First-principles data

- GaCdTiMg in Pmmm: DFT (PBEsol) unit cell volume (Z = 1) 69.53 Å³
- PtBa in Cmcm: r2SCAN meta-GGA unit cell volume (8 atoms) 236.7 Å³
- PtPdNa$_4$H$_4$ in Cmmm: mBEEF cell volume V 282.3 Å³, number of formula units Z 2
- AlMnNi2C in P4/mmm: r2SCAN meta-GGA unit cell volume (5 atoms) 54.82 Å³, volume per atom 10.96 Å³
- Hg$_4$CdTe$_5$ in R3m: PET-MAD-S 1.6+D3(BJ) (machine-learned potential) unit cell volume (hexagonal axes) 1044 Å³, number of atoms in the cell 30
- rock-salt hafnium mononitride: PW91 volume of the conventional unit cell 93.72 Å³, number of formula units Z 4, volume per atom 11.71 Å³
- IrSnSe in P2$_1$/c: r2SCAN meta-GGA cell volume (12 atoms) 244.4 Å³, volume per atom 20.37 Å³
- monoclinic cupric fluoride: MACE-MPA-0 (a learned potential that was trained on PBE), at its own relaxed structure and not DFT's cell volume V 73.56 Å³, number of formula units Z 2, volume per atom 12.26 Å³
- NiRuSc$_2$ in Fm$\bar{3}$m: r2SCAN meta-GGA cell volume V (Z = 4) 255.7 Å³
- CdSnS2 in P4/mmm: PW91 unit-cell volume (4 atoms) 90.75 Å³
- TiAlRbO$_4$ in Pna2$_1$: r2SCAN meta-GGA volume of the unit cell (Z = 4) 477.4 Å³, volume per atom 17.05 Å³
- C$_{12}$H$_{12}$Cl$_4$N$_2$Pd in P$\bar{1}$: PET-OMat-S+D3(BJ) (machine-learned potential) cell volume V 352.1 Å³, number of formula units Z 1
- AlIn in P2$_1$/m: r2SCAN meta-GGA cell volume 84.84 Å³, number of formula units Z 2, volume per atom 21.21 Å³
- B6N5P in Cm: DFT (PBE) volume of the conventional unit cell (Z = 2) 165.2 Å³
- AuBa$_2$O$_3$ in Cmcm: r2SCAN meta-GGA unit cell volume 888.5 Å³, number of formula units Z 8, volume per atom 18.51 Å³
- Ga$_5$N$_4$As in R3m: DFT (PBEsol) cell volume (hexagonal axes, Z = 3) 396.4 Å³